Crystal; Space group; Functional; Average partial charge on barium by Bader partitioning [e]; Average partial charge on zinc by Bader partitioning [e]; Average partial charge on antimony by Bader partitioning [e]
Ba2ZnSb; Amm2; r2SCAN+rVV10; 1.17; -0.79; -1.55